Cs5GeAs3 in Pnma
functional: r2SCAN+rVV10
average electron effective mass: 1.60 m0

ScB4N5 in I-4m2, in the AlB4N5 lattice
functional: SevenNet-l3i5 (machine-learned potential)
lowest optical phonon frequency at Γ (imaginary shown as negative): -91.34 1/cm

BaBiIO6 in P312
functional: DFT (r2SCAN)
EFG tensor eigenvalue Vzz for Ba: -5.02 ×10²¹ V/m²
η of the EFG at Ba: 0.00
magnitude of the Ba quadrupole coupling constant: 28.6 MHz
highest-frequency Ba NQR line: 14.3 MHz
EFG tensor eigenvalue Vzz for Bi: 14.7 ×10²¹ V/m²
η of the EFG at Bi: 0.00

Mg4ZnCd3In4 in P-43m
functional: r2SCAN+D4
theoretical Eg: 0.00 eV

PbSn4Se5 in R-3m
functional: MACE-MPA-0 (machine-learned potential)
mean atomic volume: 28.1 Å³/atom

Pd4AuZn3 in P4/mmm
functional: DFT (r2SCAN)
EFG tensor eigenvalue Vzz for Pd: -4.43 ×10²¹ V/m²
η of the EFG at Pd: 0.84
magnitude of the Pd quadrupole coupling constant: 70.7 MHz
highest-frequency Pd NQR line: 19.2 MHz

Ba2MnInS5 in Cmc21
functional: r2SCAN+rVV10
valence-band separation Ev1 − Ev2 within the VBM spin channel: 0.00 eV

Ru in P63/mmc, Ru vacancy (V_{Ru}) diffusion, path: the easiest that leads in all three directions
functional: r2SCAN on a learned potential's paths
activation energy for migration in all three dimensions: 2.09 eV